DFT results

Task: estimate the PBEsol result for Cu2Ge4VZr (space group P4mm).
Answer: lowest optical-branch frequency at the BZ center (negative for an imaginary mode) 97.91 cm-1

Q: What does PBEsol give for MoPtRuTa (space group Ama2) (remark: without LO-TO splitting)?
A: The ω_max(Γ) is 282 cm-1.

Q: What does r²SCAN+U+rVV10 give for KTlMoCl6 (space group P-31c)?
A: The Mo-site μ_spin magnitude (incl. SOC) is 1.45 μB.

Q: What does HSE12 give for Ga3In3S2SeTe3 (space group P1)?
A: The calculated VBM–CBM gap is 1.15 eV.

Task: estimate the HSE06 result for Al2C4NbTi5 (space group P-3m1).
Answer: mean density of states in a window of roughly ±0.4 eV centred on E_F 0.257 states/eV per atom

Task: estimate the r2SCAN result for Co6Ni8Pt (space group R-3).
Answer: Co 3d PDOS at E_F (states/eV/Co atom) 1.01, Ni 3d PDOS at E_F (states/eV/Ni atom) 0.91 and Pt 5d PDOS at E_F (states/eV/Pt atom) 0.43

Task: estimate the r²SCAN+rVV10 result for I4Li2Pb (space group C2/m).
Answer: energy above the convex hull 27 meV/atom, cohesive energy (E_coh) 2.80 eV atom⁻¹, crystal density 4.97 g/cm³ and formation energy per atom including spin-orbit coupling -1.020 eV atom⁻¹

Task: estimate the r²SCAN+rVV10 result for K4NpPu3S8 (space group R-3m).
Answer: Np-site μ_spin magnitude (incl. SOC) 3.41 μB, Pu-site μ_spin magnitude (incl. SOC) 4.60 μB and total spin magnetic moment with spin-orbit coupling 18.41 μB per formula unit

Task: estimate the r2SCAN result for GaAsO4 (gallium arsenate) (space group C2221).
Answer: highest linear electro-optical (Pockels) coefficient 0.37 pm/V, maximum electro-optic figure of merit n³r 1.71 pm/V and maximum n³r/ε with ε along the applied field 0.36 pm/V

Q: What does PBEsol give for CuPd2Sn4 (space group R-3m) ((10-10) in-plane biaxial strain of +0.8%)?
A: The lowest optical-branch frequency at the BZ center (negative for an imaginary mode) is 52.25 cm-1.

Q: What does r2SCAN give for merwinite (tricalcium magnesium disilicate)?
A: The Mg-site V_zz is 0.83 ×10²¹ V/m², the EFG asymmetry parameter η at the Mg site is 0.61, the absolute value of the nuclear quadrupole coupling constant of magnesium is 3.97 MHz and the Mg NQR frequency ν_NQR (highest line) is 1.12 MHz.

Q: What does r²SCAN+rVV10 give for RbSH (rubidium hydrosulfide) (space group P21/m)?
A: The elastic shear modulus is 6.0 GPa, the elastic modulus is 16.0 GPa, the Poisson ratio (ν) is 0.33, the crystal density is 2.56 g/cm³, the bulk modulus under hydrostatic loading is 14.5 GPa and the universal anisotropy index (5G_V/G_R + K_V/K_R − 6) is 7.6.